| crystal | space group | functional | remark | result |
|---|---|---|---|---|
| Sc4PdCo3 | R-3m | MACE-MPA-0 (machine-learned potential) | - | volume of the unit cell (hexagonal axes) 381.9 Å³; number of atoms in the cell 24; volume per atom 15.91 Å³ |
| Ni2AsSe3 | P-3m1 | r2SCAN+rVV10 | - | volume of the unit cell (Z = 2) 209.0 Å³ |
| TiNbCN | P3m1 | PET-OMat-S (machine-learned potential) | - | volume of the unit cell (Z = 1) 43.59 Å³ |
| Mn31VN32 | I4/mmm | r2SCAN meta-GGA | - | volume of the unit cell 1174 Å³; number of formula units Z 2 |
| Ti8MoSi2 | C2/m | r2SCAN meta-GGA | - | volume of the unit cell (Z = 2) 358.2 Å³ |
| Ra2CdWO6 | I-42m | r2SCANh | - | volume of the unit cell 384.2 Å³; number of atoms in the cell 20 |
| Pb3ZnTe4 | P-43m | DFT (PBEsol) | - | volume of the unit cell (Z = 1) 327.9 Å³; volume per atom 40.99 Å³ |
| Ni5Pd | R32 | SevenNet-l3i5 (machine-learned potential) | - | volume of the unit cell (hexagonal axes) 210.2 Å³; number of formula units Z 3 |
| CePt4In | F-43m | r2SCAN meta-GGA | - | volume of the unit cell 442.8 Å³; number of formula units Z 4 |
| NiIn2O4 | C2 | PBE+U | - | volume of the unit cell 350.6 Å³; number of atoms in the cell 28 |
| B1 lithium chloride | - | r2SCAN meta-GGA | - | volume of the unit cell 133.6 Å³; number of atoms in the cell 8 |
| Ca2Pt2In | C2/c | PET-OMAD-S (machine-learned potential) | - | volume of the unit cell 442.3 Å³; number of formula units Z 4 |
| GeSnO | P3m1 | vdW-DF3-opt2 | - | volume of the unit cell 54.15 Å³; number of atoms in the cell 3 |
| full-Heusler VCo2Sn | - | PET-OMat-S (machine-learned potential) | - | volume of the unit cell 217.7 Å³; number of atoms in the cell 16 |
| RbBeAs | P63/mmc | HSE06 hybrid DFT | - | volume of the unit cell 146.3 Å³; number of formula units Z 2 |
| Ni4PdPt | P4/mmm | r2SCAN meta-GGA | - | volume of the unit cell (Z = 2) 146.8 Å³; volume per atom 12.23 Å³ |
| RuIr3Zn12 | P-6m2 | r2SCAN meta-GGA | - | volume of the unit cell 217.0 Å³; number of atoms in the cell 16; volume per atom 13.56 Å³ |
| SnGeO4 | I41md | DFT (PBEsol) | - | volume of the unit cell 259.7 Å³; number of formula units Z 4 |
| post-perovskite calcium stannate | - | HSE06 hybrid DFT | - | volume of the unit cell (Z = 4) 243.4 Å³ |
| NaReF6 | Fm-3m | r2SCAN meta-GGA | - | volume of the unit cell 572.8 Å³; number of formula units Z 4 |
| TaGa2F8 | C2/m | r2SCAN+rVV10 | doubtful: two programs disagree under rVV10 | volume of the unit cell (22 atoms) 305.7 Å³; volume per atom 13.89 Å³ |
| Ni2GaAs | Pmn21 | PET-OMat-S (machine-learned potential) | - | volume of the unit cell (Z = 2) 109.9 Å³ |
| TaFeCo4 | P4/mmm | r2SCAN meta-GGA | - | volume of the unit cell 74.22 Å³; number of formula units Z 1 |
| La2Au2Sn | Immm | r2SCAN meta-GGA | - | volume of the unit cell 264.5 Å³; number of formula units Z 2; volume per atom 26.45 Å³ |